{"compound": "monoclinic Sr3CaAg4", "space_group": "#6", "method": "DFT (r2SCAN)", "cell volume V [Å³]": 728.6, "number of formula units Z": 3}
{"compound": "Co4Ti4Si7", "space_group": "I4/mmm", "method": "DFT-PBE", "unit cell volume [Å³]": 770.4, "number of atoms in the cell": 60}
{"compound": "trigonal InGaBi2", "space_group": "#156", "method": "SevenNet-l3i5 (machine-learned potential)", "conventional cell volume [Å³]": 146.4, "number of atoms in the cell": 4, "volume per atom [Å³]": 36.60}
{"compound": "HfNbTa6Si8", "space_group": "Amm2", "method": "DFT-PBE", "unit cell volume (32 atoms) [Å³]": 521.9}
{"compound": "orthorhombic Mg2PdGa3", "space_group": "#25", "method": "r²SCAN+rVV10", "unit cell volume [Å³]": 102.8, "number of formula units Z": 1}
{"compound": "orthorhombic CaAuMg2Ga", "space_group": "#42", "method": "PET-MAD-S 1.6 (machine-learned potential)", "volume of the conventional unit cell [Å³]": 451.3, "number of formula units Z": 4}
{"compound": "Na2Si2O5", "space_group": "P21/c", "method": "DFT (r2SCAN)", "unit cell volume (Z = 4) [Å³]": 485.6}
{"compound": "tetragonal Pb4HgS5", "space_group": "#79", "method": "hybrid DFT (HSE06)", "volume of the conventional unit cell [Å³]": 515.9, "number of atoms in the cell": 20}
{"compound": "orthorhombic SrLa2Cu4Ag2", "space_group": "#38", "method": "PET-OMAD-S (machine-learned potential)", "remark": "doubtful: it relaxed to a cell whose proportions differ from the given one's by over 8%", "conventional cell volume [Å³]": 383.7, "number of atoms in the cell": 18, "volume per atom [Å³]": 21.32}
{"compound": "tetragonal MgCN2", "space_group": "#122", "method": "DFT (r2SCAN)", "volume of the unit cell [Å³]": 441.3, "number of formula units Z": 8}
{"compound": "monoclinic HfNb5N6", "space_group": "#12", "method": "DFT-PBE", "unit cell volume [Å³]": 264.1, "number of formula units Z": 2, "volume per atom [Å³]": 11.01}
{"compound": "Ti6RhCu", "space_group": "I4/mmm", "method": "DFT-PBEsol", "volume of the conventional unit cell [Å³]": 244.2, "number of formula units Z": 2}
{"compound": "AlB2-type CaSi2", "space_group": "#191", "method": "hybrid DFT (HSE06)", "unit-cell volume (Z = 1) [Å³]": 60.86}
{"compound": "monoclinic Nb3AsTeI5", "space_group": "#6", "method": "r²SCAN+rVV10", "unit cell volume (Z = 1) [Å³]": 339.6}
{"compound": "double perovskite Ba2InSbO6", "method": "HISS+SOC", "unit cell volume [Å³]": 556.3, "number of atoms in the cell": 40, "volume per atom [Å³]": 13.91}
{"compound": "monoclinic Bi2O3(SeO4)", "space_group": "#14", "method": "r²SCAN+rVV10", "volume of the unit cell [Å³]": 534.8, "number of atoms in the cell": 40}
{"compound": "tetragonal Hf2TaOs4In", "space_group": "#123", "method": "DFT (LDA)", "cell volume V (8 atoms) [Å³]": 128.4, "volume per atom [Å³]": 16.05}
{"compound": "KSc4Zr4Nb2C9F2", "space_group": "R-3m", "method": "DFT (r2SCAN)", "cell volume (hexagonal axes) [Å³]": 856.7, "number of atoms in the cell": 66, "volume per atom [Å³]": 12.98}
{"compound": "cubic W6Co4Ni2C", "space_group": "#227", "method": "DFT-PBE", "volume of the unit cell [Å³]": 1293, "number of atoms in the cell": 104, "volume per atom [Å³]": 12.43}
{"compound": "HfSi2O6", "space_group": "C2/c", "method": "r²SCAN+rVV10", "cell volume V (Z = 4) [Å³]": 451.1}
{"compound": "orthorhombic SbGaO3", "space_group": "#54", "method": "MACE-MPA-0+D3(BJ) (machine-learned potential)", "unit cell volume (Z = 4) [Å³]": 272.2}
{"compound": "hexagonal KNbO2", "space_group": "#187", "method": "rev-vdW-DF2", "volume of the unit cell (Z = 1) [Å³]": 50.40}
{"compound": "orthorhombic HfZr3Mo2Si4", "space_group": "#71", "method": "DFT (r2SCAN)", "volume of the conventional unit cell [Å³]": 679.3, "number of formula units Z": 4}
{"compound": "tetragonal CdHfSb", "space_group": "#129", "method": "DFT-PBEsol", "unit-cell volume [Å³]": 136.4, "number of atoms in the cell": 6}